Calculated properties

- NaSmP2S6 (space group P21/c): r²SCAN distance to the next valence band 0.00 eV
- Cs3CeDy3Se8 (cesium cerium dysprosium selenide) (space group R-3m): r2SCAN+rVV10 distance to the next valence band 0.00 eV
- Ra2PrBiO6 (space group R-3): r²SCAN distance to the next valence band 0.00 eV
- SiO2 (space group Fd-3m): r²SCAN distance to the next valence band 0.00 eV
- K3Nb3Si2O13 (space group P-62c): r²SCAN distance to the next valence band 0.00 eV
- C12H8Br2O4S2 (space group C2/c): r2SCAN+rVV10 distance to the next valence band 0.14 eV
- HoBi2O4Br (space group P4/mmm): r²SCAN distance to the next valence band 0.71 eV
- hexagonal YPO4 (space group P6222): r²SCAN distance to the next valence band 0.21 eV
- ZnB2S4O16 (space group P21/c): r²SCAN distance to the next valence band 0.00 eV
- CsKCeS3 (cesium potassium cerium sulfide) (space group C2/c): r2SCAN+rVV10 distance to the next valence band 0.00 eV
- Ca2BiInO6 (calcium bismuth indium oxide) (space group R-3): r²SCAN distance to the next valence band 0.00 eV
- TlAuI3 (thallium gold iodide) (space group C2/m): r2SCAN+rVV10 distance to the next valence band 0.12 eV
- NaCdVO4 (sodium cadmium vanadium oxide) (space group Cmcm): r²SCAN distance to the next valence band 0.05 eV
- TlAs4O6Br (space group P6/mmm): r2SCAN+rVV10 distance to the next valence band 0.54 eV
- SrAgPaS4 (space group Imma): r2SCAN+rVV10 distance to the next valence band 0.54 eV
- low-temperature argyrodite Ag9GaSe6: r²SCAN distance to the next valence band 0.00 eV
- Tl2DyGaI6 (space group R3): r2SCAN+rVV10 distance to the next valence band 0.61 eV
- KAg2LaCl6 (potassium silver lanthanum chloride) (space group R3): r2SCAN+rVV10 distance to the next valence band 0.00 eV
- Rb4Tc6S13 (space group C2/c): r²SCAN distance to the next valence band 0.06 eV
- chalcopyrite ZnGeAs2: r²SCAN distance to the next valence band 0.02 eV
- Na14Mg2S9 (space group P-3): r²SCAN distance to the next valence band 0.00 eV
- AgBSe2 (space group Pna21): r²SCAN distance to the next valence band 0.13 eV
- CsNaSiH6 (space group P312): r²SCAN distance to the next valence band 0.11 eV
- Tl3TmSb2Se6 (space group C2/m): r2SCAN+rVV10 distance to the next valence band 0.38 eV
- C13H15N3O8 (space group P-1): r2SCAN+rVV10 distance to the next valence band 0.00 eV
- Li2YCl5 (space group Cmcm): r2SCAN+rVV10 distance to the next valence band 0.23 eV
- Ba5Ga2Se8 (space group Cmce): r2SCAN+rVV10 distance to the next valence band 0.00 eV
- Sr3Te2Se (space group P-3m1): r2SCAN+rVV10 distance to the next valence band 0.00 eV
- C11H11N3O4 (space group P-1): r2SCAN+rVV10 distance to the next valence band 0.00 eV
- LuZn3P3 (lutetium zinc phosphide) (space group P63/mmc): r²SCAN distance to the next valence band 0.00 eV
- KLiTiS3 (potassium lithium titanium sulfide) (space group C2/c): r²SCAN distance to the next valence band 0.31 eV
- K2HBO2 (space group Cmc21): r²SCAN distance to the next valence band 0.17 eV